crystal & symmetry & theory & result \\
\hline
KMnVO4 & Pc, monoclinic & r²SCAN+U & cell volume 263.5 Å³; number of atoms in the cell 14 \\
hematite (ferric oxide) & - & DFT-r2SCAN & cell volume (hexagonal axes) 298.8 Å³; number of formula units Z 6; volume per atom 9.960 Å³ \\
Cu3Se & I-43d, cubic & DFT-r2SCAN & cell volume (64 atoms) 941.4 Å³ \\
rock-salt EuTe & Fm-3m & vdW-DF3-opt2 & cell volume (Z = 4) 267.9 Å³ \\
OsRuSe4 & P21/c & PET-OMAD-S (machine-learned potential) & cell volume (Z = 2) 207.9 Å³ \\
RhAuIn4 & P4/mmm, tetragonal & DFT-r2SCAN & cell volume (Z = 1) 133.7 Å³; volume per atom 22.28 Å³ \\
BaFe2PAs & I4mm & DFT-PBE & cell volume 189.3 Å³; number of formula units Z 2 \\
Zn5SeS4 & I-4m2, tetragonal & DFT-HSE06 & cell volume 411.8 Å³; number of formula units Z 2; volume per atom 20.59 Å³ \\